formula, symmetry, functional, unit cell volume [Å³], number of formula units Z
BaVN3, Cmcm, r²SCAN+SOC, 312.1, 4